Computed values

According to r2SCAN+DMFT at 600 K with a fixed double counting, paramagnetic, with an assumed rate for phonons, Fe5Co (space group No. 123) has a resistivity at 600 K by DMFT of 69 μΩ cm and a paramagnet's Seebeck coefficient at 600 K by DMFT of -1 μV/K.